Within DFT (r2SCAN), Na2In2OSe3 (C2) (on the lattice of Na2Ga2OSe3) is found to have an average nearest-neighbour interatomic distance of 2.275 Å and an average first-shell bond length around the In site of 2.054 Å.
Within r²SCAN+rVV10 shifted to the HSE06 gap, Ge2TeSe (No. 160) is found to have a calculated energy difference ΔE (absorption onset minus band gap) of 0.98 eV, a threshold energy for direct absorption of 10 per micrometer of 1.58 eV, a direct optical absorption coefficient α at λ = 589 nm of 30 per μm and a photovoltaic efficiency limit of a 0.5 μm film from direct optical transitions of 5.2 %.
A W interstitial (W_i) in YWN3 (No. 15) was studied in hybrid DFT (HSE06) (remark: further charges may be stable), where its transition level ε(+2/+1) measured from the VBM equals 2.02 eV, its transition level ε(+2/+1) measured down from the CBM equals 1.36 eV, its transition level ε(+1/0) measured from the VBM equals 2.24 eV and its transition level ε(+1/0) measured down from the CBM equals 1.14 eV.
germanium selenide (GeSe) (No. 160) was studied in DFT (r2SCAN), where its electron mass m* in the basal (ab) plane equals 0.32 m_e and its electron m* (∥ c) equals 0.16 m_e.